Simulation summary

[r2SCAN] Ti-Mn-Be-Ga compound Ti6Mn9BeGa2 (C2, #5): ρ_calc = 5.93 g/cc, cohesive energy E_c = 3.87 eV/atom, density of states at the Fermi energy = 0.80 per eV per atom
[r2SCAN] La-Ru compound La4Ru (I41/amd, #141): ρ_calc = 6.30 g/cc, ΔE vs. competing phases = -44 meV/atom, cohesive energy E_c = 4.65 eV/atom, density of states at the Fermi energy = 1.03 per eV per atom